Calculated properties

With HSE06, we obtain for N_S in SnCdCu2Te2S2 (space group Fmm2, no. 42) a transition level above valence band (0/-1) of 0.03 eV and a transition level below conduction band (0/-1) of 0.53 eV.
With HSE06, we obtain for F_S in Mg2TeS (space group P3m1, no. 156) (remark: further charges may be stable) a transition level above valence band (+1/-1) of 2.08 eV and a transition level below conduction band (+1/-1) of 0.31 eV.
With r2SCAN+rVV10 with HSE06 band edges, we obtain for Fe_Zn in Zn3TeSe2 (space group Cc, no. 9) (Wyckoff site 4a, x = 0.03, y = 0.41, z = 0.02) a transition level above valence band (+1/0) of 0.56 eV, a transition level below conduction band (+1/0) of 1.71 eV, a transition level above valence band (0/-1) of 1.97 eV and a transition level below conduction band (0/-1) of 0.30 eV.
With HSE06, we obtain for N_S in Sc2ZnS4 (space group Fd-3m, no. 227) a transition level above valence band (+1/-1) of 0.38 eV and a transition level below conduction band (+1/-1) of 1.19 eV.
Calculations on P_S in TaTlS3 (space group Pnma, no. 62) (multiplicity 4, Wyckoff letter c, fractional position 0.31, 0.25, 0.5) with r2SCAN with HSE06 band edges yield a transition level above valence band (+3/+2) of 0.71 eV and a transition level below conduction band (+3/+2) of 0.38 eV.
Calculations on Cl_O in alpha-bismuth(III) oxide (space group P2_1/c, no. 14) (Wyckoff 4e, x = 0.27, y = 0.55, z = 0.37) with r2SCAN with HSE06 band edges (remark: further charges may be stable) yield a transition level above valence band (+1/-1) of 2.73 eV and a transition level below conduction band (+1/-1) of 0.64 eV.
With r2SCAN with HSE06 band edges, we obtain for Ta_i in HoTaO4 (holmium tantalate) (space group C2/c, no. 15) (remark: 4f levels left out) a transition level above valence band (+1/0) of 4.35 eV, a transition level below conduction band (+1/0) of 1.36 eV, a transition level above valence band (0/-1) of 4.68 eV and a transition level below conduction band (0/-1) of 1.04 eV.
Calculations on v_Nb in NbBaSbO6 (space group P-31c, no. 163) with r2SCAN with HSE06 band edges yield a transition level above valence band (0/-1) of 2.30 eV, a transition level below conduction band (0/-1) of 1.91 eV, a transition level above valence band (-1/-2) of 3.08 eV, a transition level below conduction band (-1/-2) of 1.12 eV, a transition level above valence band (-2/-3) of 3.14 eV and a transition level below conduction band (-2/-3) of 1.06 eV.
Calculations on Zn vacancy in CdZn2Te3 (space group Cc) (site 4a at 0.0 0.25 0.5) with r2SCAN+rVV10 with HSE06 band edges yield a transition level above valence band (0/-2) of 0.38 eV and a transition level below conduction band (0/-2) of 1.63 eV.
Calculations on Te_i in MgCa5Te6 (space group C2/m, no. 12) with r2SCAN+rVV10 with HSE06 band edges (remark: further charges may be stable) yield a transition level above valence band (+2/+1) of 0.41 eV, a transition level below conduction band (+2/+1) of 1.96 eV, a transition level above valence band (+1/0) of 0.47 eV, a transition level below conduction band (+1/0) of 1.90 eV, a transition level above valence band (0/-2) of 2.32 eV and a transition level below conduction band (0/-2) of 0.05 eV.
With r2SCAN with HSE06 band edges, we obtain for Mo_Ta in CsTa3O12Se2 (space group P-3m1, no. 164) (2d site at (1/3, 2/3, 0.3)) (remark: further charges may be stable) a transition level above valence band (+1/-2) of 3.11 eV and a transition level below conduction band (+1/-2) of 1.03 eV.
Calculations on V on Lu's site in LaLuO3 (space group Pnma) with r2SCAN with HSE06 band edges yield a transition level above valence band (+2/+1) of 2.20 eV, a transition level below conduction band (+2/+1) of 4.17 eV, a transition level above valence band (+1/0) of 2.83 eV, a transition level below conduction band (+1/0) of 3.54 eV, a transition level above valence band (0/-1) of 3.87 eV and a transition level below conduction band (0/-1) of 2.50 eV.
Calculations on F_S in ZnHgS2 (space group P-4m2, no. 115) with r2SCAN with HSE06 band edges yield a transition level above valence band (+1/-1) of 1.17 eV and a transition level below conduction band (+1/-1) of 0.37 eV.
Calculations on F_O in scheelite strontium tungstate with r2SCAN with HSE06 band edges yield a transition level above valence band (+1/0) of 4.21 eV, a transition level below conduction band (+1/0) of 1.84 eV, a transition level above valence band (0/-1) of 5.45 eV and a transition level below conduction band (0/-1) of 0.60 eV.
With r2SCAN with HSE06 band edges, we obtain for W vacancy in Sc2WO6 (space group P42/mnm) a transition level above valence band (-1/-2) of 1.49 eV, a transition level below conduction band (-1/-2) of 2.44 eV, a transition level above valence band (-2/-4) of 1.72 eV, a transition level below conduction band (-2/-4) of 2.21 eV, a transition level above valence band (-4/-6) of 2.66 eV and a transition level below conduction band (-4/-6) of 1.27 eV.
Calculations on La_Ba in rock-salt barium sulfide (space group Fm-3m, no. 225) with r2SCAN+rVV10 with HSE06 band edges yield a transition level above valence band (+1/0) of 3.08 eV and a transition level below conduction band (+1/0) of 0.04 eV.